Calculations on intermetallic K4Cd2PbSn (space group #38) with r2SCAN meta-GGA yield an average K Bader charge of 0.73 e, an average Cd Bader charge of -0.30 e, an average Pb Bader charge of -1.15 e and an average Sn Bader charge of -1.16 e.
Calculations on the (001) surface of NbW5 (space group Cmmm) (ending in 3 W over NbW2) with r2SCAN meta-GGA yield an E_vac − E_F of 4.8 eV.